Simulation summary

When Ti5Mg3 in Cmmm, #65 is calculated with PET-MAD-S 1.6 (machine-learned potential), the volume of the unit cell is 296.6 Å³ and the number of formula units Z is 2.
When La3MgO in Pm-3m, #221 is calculated with r²SCAN+rVV10, the volume of the unit cell is 132.6 Å³ and the number of formula units Z is 1.